According to r2SCAN meta-GGA, trigonal NaCaLa4Pt6As6 (space group P-3m1, #164) has a unit cell volume of 400.0 Å³ and a number of formula units Z of 1.
According to HSE06 hybrid DFT, orthorhombic BaLaGaO4 (space group P212121, #19) has a unit cell volume of 429.0 Å³, a number of formula units Z of 4 and a volume per atom of 15.32 Å³.
According to r2SCAN+rVV10, fayalite (iron orthosilicate) has a volume of the conventional unit cell (Z = 4) of 300.4 Å³.
At the r2SCAN meta-GGA level, ThMnSi (space group P4/nmm) shows a unit cell volume (Z = 2) of 124.6 Å³ and a volume per atom of 20.77 Å³.
According to sX-LDA, beta-mercury sulfide has a unit cell volume (8 atoms) of 204.1 Å³.
At the r2SCAN meta-GGA level, trigonal Mg3Zn3S4Te2 (space group P3m1, #156) shows a unit cell volume (Z = 1) of 290.6 Å³ and a volume per atom of 24.21 Å³.
At the HSE06 hybrid DFT level, In2AlP3 (space group Cc) shows a volume of the unit cell (Z = 4) of 570.5 Å³ and a volume per atom of 23.77 Å³.
At the r2SCAN meta-GGA level, Ti2Mo2AlC3 (space group P63/mmc) shows a volume of the conventional unit cell of 185.4 Å³ and a number of atoms in the cell of 16.
According to r2SCAN+rVV10, triclinic Hf6O12(O2) (space group P-1, #2) has a cell volume V of 960.0 Å³, a number of formula units Z of 4 and a volume per atom of 12.00 Å³.
According to HSE06 hybrid DFT, ScAgO (space group P4/nmm) has a volume of the unit cell (Z = 2) of 95.86 Å³ and a volume per atom of 15.98 Å³.
At the HSE12s+SOC level, rhombohedral BaAu2Ni (space group R-3m, #166) shows a unit cell volume (hexagonal axes, Z = 3) of 297.1 Å³.
According to DFT (PBEsol), dhcp gold (remark: doubtful) has a unit-cell volume of 69.17 Å³, a number of atoms in the cell of 4 and a volume per atom of 17.29 Å³.
At the BLYP level, trigonal Ni2AuSn2 (space group P3m1, #156) shows a cell volume V of 95.32 Å³ and a number of formula units Z of 1.
At the optB86b-vdW level, orthorhombic Ba3P3O10Cl (space group Pca21, #29) shows a unit cell volume of 1123 Å³ and a number of formula units Z of 4.
According to r2SCAN meta-GGA, Ti3Pd3BeSi2 (space group P-62m) has a unit cell volume (9 atoms) of 127.2 Å³ and a volume per atom of 14.13 Å³.
According to HSE06 hybrid DFT, Ag2AuNTe4 (space group P-421m) has a unit cell volume (Z = 2) of 429.4 Å³.
According to MACE-MPA-0 (machine-learned potential), Ti2InN (space group P63/mmc) has a volume of the unit cell (8 atoms) of 116.9 Å³.
At the r2SCAN+rVV10 level, trigonal SnSbTe (space group P3m1, #156) shows a unit cell volume (6 atoms) of 190.9 Å³ and a volume per atom of 31.82 Å³.
At the PET-OMat-S (machine-learned potential) level, tetragonal HfTiS4 (space group P-4m2, #115) shows a unit cell volume (6 atoms) of 117.3 Å³.
At the HSEsol level, CaCu5-type lanthanum pentanickel shows a unit cell volume of 82.80 Å³ and a number of atoms in the cell of 6.
At the PET-OMAD-S (machine-learned potential) level, trigonal TiTaNbN3 (space group P3m1, #156) shows a unit cell volume (Z = 1) of 60.63 Å³.
At the r2SCAN meta-GGA level, tetragonal Mo4Re (space group I4/m, #87) shows a cell volume V of 155.1 Å³, a number of formula units Z of 2 and a volume per atom of 15.51 Å³.
According to r2SCAN meta-GGA, matlockite-type strontium fluorobromide (space group P4/nmm, #129) has a conventional cell volume (Z = 2) of 131.8 Å³ and a volume per atom of 21.96 Å³.
According to WC, KBaI3 (space group P4/mbm) has a volume of the conventional unit cell of 518.5 Å³ and a number of formula units Z of 2.